We ran r2SCAN+rVV10 on Cs₂BaCl₄ (Pbam) and found that its field gradient Vzz (Cs) is 4.61 ×10²¹ V/m², its field gradient's asymmetry (Cs) is 0.94, its quadrupole coupling size (Cs) is 0.382 MHz, its highest NQR line (Cs) is 0.074 MHz, its field gradient Vzz (Ba) is 8.65 ×10²¹ V/m² and its field gradient's asymmetry (Ba) is 0.26.

When braunite (Mn₇SiO₁₂) is calculated with r2SCAN+U, the mean phonon frequency (Mn) is 257 cm-1, the mean phonon frequency (Si) is 595 cm-1 and the mean phonon frequency (O) is 447 cm-1.

We ran r2SCAN on LiLu(CO₃)₂ (R3̄) and found that its quadrupole coupling size (O) is 7.56 MHz and its highest NQR line (O) is 2.03 MHz.

When NbPd (P4/mmm) is calculated with r2SCAN, the bulk modulus is 205 GPa.